{"formula": "MoZrAlS5", "sg": "Cm", "xc": "r2SCAN meta-GGA", "E_form [eV atom⁻¹]": -1.31}
{"formula": "CaHI", "sg": "P4/nmm", "xc": "r2SCAN+rVV10", "E_form [eV atom⁻¹]": -1.31}
{"formula": "NiCuLi2O4", "sg": "C2/c", "xc": "r2SCAN+U", "E_form [eV atom⁻¹]": -1.40}
{"formula": "NH4AgMoS4", "sg": "I-4", "xc": "r2SCAN+rVV10", "E_form [eV atom⁻¹]": -0.42}
{"formula": "TaY2Te5", "sg": "P-1", "xc": "r2SCAN+rVV10", "E_form [eV atom⁻¹]": -1.16}
{"formula": "SnAlLiSc", "sg": "Pmmm", "xc": "GGA-PBEsol", "E_form [eV atom⁻¹]": -0.49}
{"formula": "Pt2Ni3B2", "sg": "C2/c", "xc": "r2SCAN meta-GGA", "E_form [eV atom⁻¹]": -0.22}
{"formula": "Co4FeGe", "sg": "C2/m", "xc": "r2SCAN meta-GGA", "E_form [eV atom⁻¹]": -0.05}
{"formula": "Pt3Cu2", "sg": "R-3m", "xc": "r2SCAN meta-GGA", "E_form [eV atom⁻¹]": -0.14}
{"formula": "WRb2ClI4Br", "sg": "I4mm", "xc": "GGA-PBEsol", "E_form [eV atom⁻¹]": -1.00}
{"formula": "Ti3CNS", "sg": "P-3m1", "xc": "r2SCAN meta-GGA", "E_form [eV atom⁻¹]": -1.52}
{"formula": "Ni2Rh2Zn3", "sg": "C2/m", "xc": "r2SCAN meta-GGA", "E_form [eV atom⁻¹]": -0.23}